First-principles data

## aluminum orthophosphate in I-4
r2SCAN results
unit cell volume (12 atoms): 185.2 Å³

## Ta6Mo5Co in Immm
r2SCAN results
unit cell volume (Z = 2): 391.0 Å³
volume per atom: 16.29 Å³

## Ti4CuAgAl6 in C2/m
r2SCAN results
unit cell volume: 373.3 Å³
number of formula units Z: 2

## Si4GeSn3 in Cmm2
r2SCAN results
unit cell volume (16 atoms): 407.8 Å³

## Sn3B2S6 in R-3m
PBEsol results
unit cell volume (hexagonal axes, Z = 3): 704.6 Å³
volume per atom: 21.35 Å³

## HgCdCl4 in C2/m
r2SCAN+rVV10 results
unit cell volume: 300.2 Å³
number of formula units Z: 2
volume per atom: 25.02 Å³

## PbO in Pmn21
rev-vdW-DF2 results
remark: doubtful
unit cell volume (4 atoms): 76.29 Å³
volume per atom: 19.07 Å³

## β-cristobalite-type germanium oxide in I-42d
r2SCAN results
unit cell volume: 192.2 Å³
number of formula units Z: 4

## AuAg4 in Immm
r2SCAN results
unit cell volume (10 atoms): 173.2 Å³

## Sr2AcOsO6 in P2_1/c
r2SCAN results
unit cell volume (Z = 2): 306.2 Å³

## MnPd7 in Fm-3m
HSE06 results
remark: not the ground state
unit cell volume (Z = 4): 480.5 Å³
volume per atom: 15.02 Å³

## InGaScAlO6 in Cm
PBE results
unit cell volume (Z = 2): 236.5 Å³

## rock-salt rubidium chloride
MACE-MPA-0 (machine-learned potential) results
unit cell volume: 296.1 Å³
number of atoms in the cell: 8

## YAuAg in Cmcm
r2SCAN results
unit cell volume: 257.9 Å³
number of formula units Z: 4
volume per atom: 21.49 Å³

## Pt2GeSi in Pmc2_1
r2SCAN results
unit cell volume: 126.3 Å³
number of formula units Z: 2

## V2P3O10 in P2_1/m
r2SCAN+U results
unit cell volume: 349.5 Å³
number of formula units Z: 2